r2SCAN run on MnRhAs in #129 finished: energy of formation = -0.4 eV/atom
r²SCAN+rVV10 run on LaMnNS in #129 finished: energy of formation = -1.2 eV/atom